Computed values

## CaGeAs2 (I-42d), at 0.5 GPa
DFT-r2SCAN results
C11: 120.1 GPa
C12: 47.38 GPa
C13: 35.94 GPa
C33: 37.95 GPa
C44: 16.58 GPa

## Mg4Zn3HgF8 (R-3m)
PET-MAD-S 1.6 (machine-learned potential) results
C11: 83.26 GPa
C12: 24.68 GPa
C13: 1.06 GPa
C33: 13.85 GPa
C44: -10.31 GPa
maximum phonon frequency at Γ (simulation cell): 549.2 cm^-1

## Au3InBi (P3m1)
PET-OMat-S (machine-learned potential) results
C11: 73.61 GPa
C12: 73.42 GPa
C13: 50.09 GPa
C33: 68.00 GPa
C44: 6.02 GPa